Simulation summary

LiMoO2 in R-3m by r2SCAN+U, by a search for non-collinear orders -> net moment with spins free to turn 0.00 μB per formula unit
Fe4 Mo3 O14 in #136 by r2SCAN+U, by a search for non-collinear orders -> net moment with spins free to turn 4.81 μB per formula unit
ScMo3O6 in Ia-3 by r2SCAN+U, by a search for non-collinear orders -> net moment with spins free to turn 0.00 μB per formula unit
Ba2Fe6O11 in P321 by r2SCAN+U, by a search for non-collinear orders -> net moment with spins free to turn 0.00 μB per formula unit